First-principles data

Within DFT (r2SCAN), Hf2Ti3Sb2 [C2/m] is found to have a calculated energy gap including spin-orbit interaction of 0.00 eV.
Sc5Sn2Si2 [#64] was studied in DFT (r2SCAN), where its calculated energy gap including spin-orbit interaction equals 0.00 eV.
GaHf5S8 [#12] was studied in DFT (r2SCAN), where its calculated energy gap including spin-orbit interaction equals 0.00 eV.
Within DFT (r2SCAN), Y3Mg3Pt2Ag [#189] is found to have a calculated energy gap including spin-orbit interaction of 0.00 eV.
KCeThTe6 [#38] was studied in r2SCAN+rVV10, where its calculated energy gap including spin-orbit interaction equals 0.00 eV.
Ca3Au8Si3 [C2/m] was studied in DFT (r2SCAN), where its calculated energy gap including spin-orbit interaction equals 0.00 eV.
Within DFT (r2SCAN), Y2Pd2Pt4B [#139] is found to have a calculated energy gap including spin-orbit interaction of 0.00 eV.
Within hybrid DFT (HSE06), a random solid solution of CuxAg1−xAlTe2 (x = 0.125) [#122] is found to have a calculated energy gap including spin-orbit interaction of 1.95 eV and a calculated band gap bowing parameter of 0.25 eV.
Within DFT (r2SCAN), U3Cu3Sb4 [#220] is found to have a calculated energy gap including spin-orbit interaction of 0.00 eV.
Within DFT (r2SCAN), HfCoPtIn [#216] is found to have a calculated energy gap including spin-orbit interaction of 0.00 eV.
SrAg2Au3 [#191] was studied in DFT (r2SCAN), where its calculated energy gap including spin-orbit interaction equals 0.00 eV.
LiAu6In [#187] was studied in DFT (r2SCAN), where its calculated energy gap including spin-orbit interaction equals 0.00 eV.
Within DFT (r2SCAN), Sc2Tl [#194] is found to have a calculated energy gap including spin-orbit interaction of 0.00 eV.
Within hybrid DFT (HSE06), LaAl2B28 [P1] is found to have a calculated energy gap including spin-orbit interaction of 0.27 eV.
Y4Ta12O35S [#1] was studied in r2SCANh, where its calculated energy gap including spin-orbit interaction equals 3.21 eV, its D_calc equals 7.98 g/cm3 and its decomposition energy (negative if stable) equals 33 meV per atom.
Within DFT (r2SCAN), tulameenite (FePt2Cu) is found to have a calculated energy gap including spin-orbit interaction of 0.00 eV.
KTlBi [#12] was studied in hybrid DFT (HSE06), where its calculated energy gap including spin-orbit interaction equals 0.00 eV.
A random alloy of Zn0.125Mg0.875Al2O4 [Fd-3m] was studied in hybrid DFT (HSE06), where its calculated energy gap including spin-orbit interaction equals 6.93 eV and its calculated band gap bowing parameter equals 0.94 eV.